DFT results

MoS2 in P63/mmc, No. 194 by r2SCAN+rVV10 → mean linear thermal expansion at 300 K in the full quasi-harmonic approximation by r2SCAN 7.7 10⁻⁶/K, share of the positive part of the expansion at 300 K that modes with a negative Grüneisen parameter cancel, by r2SCAN 0.00 %, lowest thermal expansion in any direction at 300 K by r2SCAN 6.1 10⁻⁶/K, highest thermal expansion in any direction at 300 K by r2SCAN 9.8 10⁻⁶/K; vs observed: linear thermal expansion coefficient = 5.84 10⁻⁶/K (hexagonal, polycrystal, 300 to 810 K, pellet, 95% dense)